Compound & Symmetry & Theory & Result \\
\hline
CaAuGaO4 & Pna21 & DFT-r2SCAN & unit cell volume (28 atoms) 354.8 Å³ \\
monoclinic C$_{10}$H$_{8}$Cl$_{2}$Cu$_{2}$N$_{2}$ & #14 & r2SCAN+rVV10 & unit cell volume 518.9 Å³; number of formula units Z 2 \\
Ba2FeAg & R3m & DFT-r2SCAN & unit cell volume (hexagonal axes, 12 atoms) 475.4 Å³; volume per atom 39.62 Å³ \\
orthorhombic strontium magnesium oxide SrMg$_{3}$O$_{4}$ & #65 & rigid-ion Morse (force field) & conventional cell volume (16 atoms) 183.0 Å³ \\
Li2LaInSe4 & I-42m & DFT-r2SCAN & unit cell volume 387.0 Å³; number of atoms in the cell 16 \\
trigonal hafnium zirconium tin sulfide HfZrSnS$_{6}$ & #149 & rVV10 & unit cell volume 210.6 Å³; number of atoms in the cell 9 \\
hexagonal intermetallic Ca$_{2}$Au$_{3}$Zn$_{6}$ & #189 & DFT-r2SCAN & unit-cell volume 211.6 Å³; number of atoms in the cell 11 \\
V4C2AsCl & P-6m2 & DFT-r2SCAN & unit cell volume (8 atoms) 96.66 Å³; volume per atom 12.08 Å³ \\
tetragonal Cs$_{3}$Sn$_{2}$I$_{2}$Br$_{5}$ & #139 & r2SCAN+rVV10 & unit cell volume 1007 Å³; number of formula units Z 2 \\
Sc3HfC2S2 & P3m1 & DFT-r2SCAN & volume of the unit cell 121.6 Å³; number of formula units Z 1 \\
KOsP & P4/nmm & r2SCAN+rVV10 & cell volume 164.0 Å³; number of atoms in the cell 6 \\
tetragonal intermetallic Ti$_{2}$Al & #140 & DFT-r2SCAN & cell volume (12 atoms) 208.4 Å³ \\
orthorhombic thorium technetium germanide ThTc$_{4}$Ge$_{2}$ & #65 & DFT-r2SCAN & conventional cell volume (Z = 2) 243.6 Å³; volume per atom 17.40 Å³ \\
orthorhombic CdFeInTiO$_{6}$ & #31 & r2SCAN+U & cell volume 242.6 Å³; number of formula units Z 2; volume per atom 12.13 Å³ \\
monoclinic intermetallic TaNiIr & #11 & DFT-r2SCAN & unit cell volume 86.16 Å³; number of formula units Z 2 \\
rhombohedral Cs$_{2}$InIrTe$_{2}$Se$_{2}$ & #166 & r2SCAN+rVV10 & cell volume V (hexagonal axes) 728.2 Å³; number of atoms in the cell 24 \\